Computed values

| Compound | Symmetry | Method | Magnetic moment [μB/atom] |
|---|---|---|---|
| Li2MnRh3O8 | #166 | r2SCAN+U | 0.1 |
| FePd5Pt2 | #55 | r2SCAN | 0.7 |
| GdAg3Te3 | #148 | r2SCAN+rVV10 | 0.0 |
| FeVW6Se16 | #25 | r2SCAN+rVV10 | 0.0 |